Simulation summary

crystal, symmetry, case, functional, remark, result
"NbAu2(11-20) (P6/mmm) with an Al(100) (Fm-3m) overlayer, lattice match 3", -, -, r2SCAN+rVV10, -, work of separation W_sep 3.47 J m⁻²; minimum interfacial distance 2.47 angstrom; Φ(Al) − Φ(NbAu2) -0.700 eV
In2Al4PSb5, Cm, -, PBEsol+D3, -, electron effective mass 0.07 m_0
"amorphous Al2O3/largely disordered CaNi interface, interfacial oxygen 7 nm⁻²", -, -, r2SCAN with HSE06 band edges, a learned potential made the glass; doubtful, barrier height ΦBp 5.344 eV
K3Ce3MgS8, R-3m, -, r2SCAN+rVV10, -, spin polarization P of the electric current 100 %
KCN5O2, "Cc, no. 9", -, DFT-PBEsol, -, calculated VBM–CBM gap 2.73 eV
AgAu3S2, R-3m, -, r2SCAN+rVV10 shifted to the HSE06 gap, -, refractive index n (λ → ∞) 2.82; high-frequency dielectric constant 7.93; real part of the complex refractive index at 589 nm 3.18; long-wavelength birefringence 0.236; 589 nm birefringence 0.383; lowest photon energy with direct absorption coefficient α_dir ≥ 1 μm⁻¹ 2.37 eV
corundum (Al2O3), -, gallium-carbon pair (GaAl–CAl), DFT-HSE06, C_Al–Ga_Al(-4) has rearranged away from the named sites; the host may rearrange around C_Al–Ga_Al(-4); C_Al–Ga_Al(-4) may not be converged; C_Al–Ga_Al(-5) can rearrange into a lower defect; C_Al–Ga_Al(-5) has rearranged away from the named sites; the host may rearrange around C_Al–Ga_Al(-5); some electrons of C_Al–Ga_Al(-5) may be the host's own; C_Al–Ga_Al(-5) may not be converged, ε(5-/4-) − Ev 7.91 eV; Ec − ε(5-/4-) 0.19 eV
ICl3, "P-1, no. 2", under 1 GPa pressure, HSE06+D3, doubtful, electron effective mass 0.58 m_0
amorphous Al0.5Si0.5O1.07N0.46 on 4H-SiC, -, -, r2SCAN with hybrid band edges, a learned potential made the glass, valence band offset of 4H-SiC with respect to Al0.5Si0.5O1.07N0.46 1.771 eV
Zn3Mg2S3Te2, "R3m, no. 160", +2% strain applied along the [1-100] axis, DFT-PBEsol, -, strain-induced change in total energy 1.916 meV atom⁻¹; axial stress under uniaxial loading (tensile positive) 1.291 GPa
Na2CuV2O4F6·2H2O, "P21/c, no. 14", -, DFT-r2SCAN, -, hull distance 0.0 meV atom⁻¹; cohesion energy 4.43 eV/atom; crystallographic density Dx 3.25 g/cc
Sb2S3, P-1, "S vacancy, site 2i at 0.28 0.43 0.61", DD-RSH-CAM, "further charges may be stable; From another starting structure this defect rearranged the whole cell, so a lower form exists, its energies are upper limits, and its levels may be wrong", ε(0/2+) − Ev 0.62 eV; Ec − ε(0/2+) 2.11 eV; ε(2-/0) − Ev 2.67 eV; Ec − ε(2-/0) 0.06 eV
Rh2SrF11, "I4/mcm, no. 140", -, DFT-r2SCAN, -, hull distance 20 meV atom⁻¹; cohesion energy 3.79 eV/atom; crystallographic density Dx 3.92 g/cc
Zn2FeF6, C2/m, -, r2SCAN+U, -, Debye average elastic wave velocity (vm) 2.29 km s⁻¹; maximum sound velocity over all directions 5.90 km s⁻¹; lowest elastic wave velocity along any direction 1.42 km s⁻¹; longitudinal acoustic impedance of the polycrystalline aggregate 19.9 MRayl; minimum lattice thermal conductivity at 300 K (Cahill model) 0.84 W m⁻¹ K⁻¹
Ru2NdGe2, "I4/mmm, no. 139", -, DFT-r2SCAN, -, G-modulus 70.2 GPa; Young's modulus 180 GPa; Poisson's ratio ν 0.28; crystallographic density Dx 8.93 g/cc; hydrostatic bulk modulus 135 GPa; AU 0.14
Zn2SiO4, "I-42d, no. 122", native zinc interstitial (Zn_i), r2SCAN with HSE06 band edges, further charges may be stable, "E_ZPL (hole capture, initial charge +1) 3.84 eV; structural relaxation energy after a defect of charge +1 captures a hole 1.18 eV; mean phonon energy of the q → q + 1 hole-capture transition with q = +1 56 meV; lower-bound estimate of the Huang–Rhys parameter S for hole trapping in charge state +1 21.0; emission maximum assuming radiative hole capture by a center of charge +1 2.66 eV"
Ta3B2, "P4/mbm, no. 127", -, DFT-r2SCAN, -, magnetic moment 0.00 μB per atom
TiVAs2, "Pmc21, no. 26", at the lattice parameters of VCrAs2, MACE-MPA-0 (machine-learned potential), -, K0 200 GPa
Zr5Sc7, "Cm, no. 8", -, DFT-r2SCAN, -, number of interstitial electrons per formula unit 0.28
LiBa2AlS4, P21/m, -, r2SCAN+rVV10, -, main component Vzz of the EFG tensor at Li -0.094 ×10²¹ V/m²; Li quadrupolar asymmetry parameter ηQ 0.11; magnitude of the Li quadrupole coupling constant 0.091 MHz; frequency of the uppermost Li NQR line 0.046 MHz; main component Vzz of the EFG tensor at Al 0.45 ×10²¹ V/m²; Al quadrupolar asymmetry parameter ηQ 0.56
BiPd6Ba2Te, "C2/m, no. 12", -, r2SCAN+rVV10, -, imaginary part of the interband dielectric function at 3 eV 9.3; imaginary part of the interband dielectric function at 5 eV 4.6
In3Te4, "R-3m, no. 166", -, r2SCAN+rVV10, -, calculated VBM–CBM gap 0.00 eV
PdNi3Mg3O8, "R-3m, no. 166", -, r2SCAN+U, -, spacing between the uppermost valence band and the next one of like spin 0.00 eV
Al2PtNi, "Fm-3m, no. 225", "(110) face, non-spin-polarized", DFT-r2SCAN, -, surface energy per unit area 1.42 J m⁻²
La2CoFeO6, Fm-3m, -, r2SCAN+U shifted to the HSE06 gap, -, "lowest photon energy with direct absorption coefficient α_dir ≥ 10 μm⁻¹ 4.04 eV; linear absorption coefficient (direct transitions, 589 nm) 0.00 per μm; ideal PCE at 0.5 μm absorber thickness (direct transitions only) 0.0 %"
Ca6PdSb2, P-62m, -, r2SCAN+rVV10, -, Ca–Pd nearest-neighbor distance 3.03 angstrom; Ca–Sb nearest-neighbor distance 3.19 angstrom
Sc6BiO12, "R-3, no. 148", -, DFT-r2SCAN, -, vibrational free energy at 50 K 63 meV atom⁻¹; vibrational free energy at 100 K 61 meV atom⁻¹; vibrational free energy at 200 K 53 meV atom⁻¹; vibrational free energy at 298 K 37 meV atom⁻¹; vibrational free energy at 600 K -49 meV atom⁻¹; vibrational free energy at 1000 K -219 meV atom⁻¹
GaGeTe, R-3m, -, r2SCAN+SOC, "The undoped crystal's own electrons and holes change the coefficient by 10 μV/K or more up to 10¹⁸ per cm³ at 600 K and up to 10¹⁹ at 900 K, and the second set's often at heavier doping and lower temperature too. Those values, of which some even have their sign reversed, hang on the gap, and on giving electrons and holes the same relaxation time. r2SCAN usually makes a gap too narrow. HSE06 gives these bands a gap of 0.80 eV", intrinsic thermopower at 300 K with a scattering rate proportional to the density of states 498 μV/K; intrinsic thermopower at 600 K with a scattering rate proportional to the density of states 268 μV/K; intrinsic thermopower at 900 K with a scattering rate proportional to the density of states 164 μV/K
MgBaO2, "Cmcm, no. 63", "magnesium-on-barium antisite (MgBa), growth conditions giving the lowest defect formation energy", r2SCAN with HSE06 band edges, -, E_form at the VBM (q = +2) 2.30 eV; E_form at the VBM (q = 0) 2.03 eV; E_form at the VBM (q = -2) 12.24 eV
"junction between MgS0.25Se0.625Te0.125 and Hg0.5625Cd0.4375S0.5625Se0.4375, pseudomorphic on InP(001)", -, -, HSE06+SOC, -, conduction band offset of Hg0.5625Cd0.4375S0.5625Se0.4375 with respect to MgS0.25Se0.625Te0.125 -1.90 eV; valence band offset of MgS0.25Se0.625Te0.125 with respect to Hg0.5625Cd0.4375S0.5625Se0.4375 -0.520 eV; calculated band gap Eg of MgS0.25Se0.625Te0.125 3.12 eV; calculated band gap Eg of Hg0.5625Cd0.4375S0.5625Se0.4375 0.709 eV
C15H8Co2MoO8, "P-1, no. 2", -, r2SCAN+rVV10, -, hull distance 350 meV atom⁻¹; cohesion energy 5.46 eV/atom; crystallographic density Dx 2.21 g/cc
CuInLa2Si2, "P-6m2, no. 187", -, DFT-HSE06, -, V/N 23.6 Å³ per atom